- Ti2Cu3Ni [Cmmm]: hybrid DFT (HSE06) electronic density of states near the Fermi level (within about 0.2 eV) 0.626 states/eV per atom